Calculated properties

Calculations on the Va_Si× defect in Sr₃Si₂B₆O₁₆ [P1̄] (Si-rich conditions) with r2SCAN (remark: ends as another defect, in which one B atom has moved into the empty site) yield a ΔM_tot of 0.0 μB.
Calculations on the Va_Cr× defect in CrBaO₄ [Pnma] (Cr-rich conditions) with r2SCAN yield a ΔM_tot of 0.0 μB.
Calculations on the Va_W× defect in MoWSe₄ [P6̄m2] (W-rich conditions) with r²SCAN+rVV10 yield a ΔM_tot of 0.0 μB.
Calculations on the Va_O× defect in rhodonite (MnSiO₃) (Wyckoff position 2i (0.19, 0.45, 0.9), O-rich limit) with r²SCAN+U yield a ΔM_tot of 0.0 μB.
With r²SCAN+U, we obtain for the Va_Co× defect in CoBaP₂O₇ [P1̄] (Co-rich conditions) a ΔM_tot of 3 μB.
Calculations on the Va_O× defect in VP₂O₇ [P2₁] (2a site (0.28, 0.86, 0.01), O-rich conditions) with r²SCAN+U yield a ΔM_tot of 2 μB.
Calculations on a neutral Te vacancy in beta′-As2Te3 [P21/m] (site 2e at 0.77 0.25 0.35, Te-rich) with r²SCAN+rVV10 yield a ΔM_tot of 0.0 μB.
Calculations on the Va_F× defect in TiF₃ [C2/c] (8f site at (0.2, 0.05, 0.24), F-rich conditions) with r²SCAN+U yield a ΔM_tot of 1 μB.
Calculations on the Va_Sn× defect in SnBa₃P₃ [P2₁/c] (Sn-rich conditions) with r²SCAN+rVV10 yield a ΔM_tot of 0.0 μB.
With r²SCAN+U, we obtain for the Va_Cr× defect in CrCoO₄ [Cmcm] (Cr-rich conditions) a ΔM_tot of 2 μB.
Calculations on the Va_Mo× defect in MoZn₃N₄ [Pmn2₁] (Mo-rich conditions) with r2SCAN yield a ΔM_tot of 0.0 μB.
With r²SCAN+U, we obtain for the Va_Mn× defect in Ta₂Mn₄O₉ [P3̄c1] (4d site at (1/3, 2/3, 0.3), Mn-rich limit) a ΔM_tot of 3 μB.
With r²SCAN+rVV10, we obtain for the Va_Ge× defect in GeSb₄S₇ [P2₁/m] (Ge-rich conditions) a ΔM_tot of 0.0 μB.
With r²SCAN+U, we obtain for the Va_Sc× defect in Sc₂Mn₂O₇ [Fd3̄m] (Sc-rich conditions) a ΔM_tot of -3 μB.